Mg2Si2As3P [C2]
functional: r2SCAN+rVV10
calculated VBM–CBM gap: 1.45 eV

NaAlP₂Se₃S₃ [No. 1]
functional: DD-r2SCANH
calculated VBM–CBM gap: 3.72 eV

HgVAsO₆ [No. 149]
functional: DFT-HSE06
calculated VBM–CBM gap: 2.17 eV

Cs₂KAu₃Bi₂ [No. 166]
functional: r2SCAN+rVV10
calculated VBM–CBM gap: 1.26 eV

SrAg2GeS4 [Pmn21], (110) surface, 10.6 Å film
functional: DFT-HSE06
calculated VBM–CBM gap: 2.63 eV
experimental value: bulk SrAg2GeS4 (tetragonal): band gap 1.73 eV

W₆Os₇ [No. 166]
functional: HSEsol
calculated VBM–CBM gap: 0.00 eV

CuPt-ordered In₀.₅Ga₀.₅P
functional: HSEsol
calculated VBM–CBM gap: 1.53 eV
experimental value: band gap 1.85 eV (CuPt-ordered, 298 K, ordered alloy, smallest gap observed)

Cu₂SnPS₄F [No. 5]
functional: r2SCAN+rVV10
calculated VBM–CBM gap: 0.85 eV

U₂PN₂ [No. 164]
functional: DFT-HSE06
calculated VBM–CBM gap: 0.00 eV

CuAl(S₀.₃₇₅Se₀.₆₂₅)₂ [No. 122], random-alloy phase
functional: DFT-HSE06
calculated VBM–CBM gap: 2.57 eV

CaMg₂InO [No. 123]
functional: DFT-r2SCAN
calculated VBM–CBM gap: 0.00 eV

MgLiCuSiSTe3 [P1]
functional: rSCAN
calculated VBM–CBM gap: 1.50 eV

Lu4C3 [I-43d]
functional: DFT-HSE06
calculated VBM–CBM gap: 1.26 eV

ZnZr₆Sn [No. 187]
functional: DFT-PBEsol
calculated VBM–CBM gap: 0.00 eV

alpha-Mg3Bi2 [P-3m1]
functional: DFT-HSE06
calculated VBM–CBM gap: 0.22 eV
experimental value: Mg3Bi2 (amorphous): optical gap 0.26 eV (film, 85 K, as deposited, unannealed, optical absorption)

C15 CaPt2 [Fd-3m], on the lattice of CaRh2
functional: r2SCAN+rVV10
calculated VBM–CBM gap: 0.00 eV